1. URuB4 (Cmmm), (010) surface, 14.0 Å film: r²SCAN+SOC electronic density of states near the Fermi level (within about 0.2 eV) 0.961 states/eV per atom
2. Y2Te2S (#70): r²SCAN+rVV10 magnetization M 0.00 μ_B/atom
3. TaMoInC (P-6m2): PET-MAD-S 1.6 (machine-learned potential) lowest zone-center optical phonon frequency (negative if imaginary) 49.48 cm⁻¹
4. Cs2Ag2TiS4 (#132): HSE06+D3 heat of formation -1.15 eV/atom
5. SrGaF5 (#15), holes: HSE06+SOC (remark: The holes are so heavy that they may hop rather than move in bands, which the calculation assumes) Seebeck coefficient at 300 K and a carrier concentration of 1e+18 cm⁻³ 814 μV K⁻¹, Seebeck coefficient at 300 K and a carrier concentration of 1e+19 cm⁻³ 615 μV K⁻¹, Seebeck coefficient at 300 K and a carrier concentration of 1e+20 cm⁻³ 417 μV K⁻¹, Seebeck coefficient at 300 K and a carrier concentration of 1e+21 cm⁻³ 223 μV K⁻¹
6. Rh2ZnIn (#123): r2SCAN reflectivity at 450 nm 51 %, reflectivity at 550 nm 54 %, reflectivity at 633 nm 53 %, reflectivity at 650 nm 53 %
7. amorphous ZrO2 covered by largely disordered La3Ir, with 7 O/nm² at the interface: r2SCAN (remark: a learned potential made the glass; this method failed its lab check) effective work function (EWF) 3.571 eV
8. Tb3CuSnS7 (P63): r2SCAN (remark: 4f levels left out) calculated band gap 1.86 eV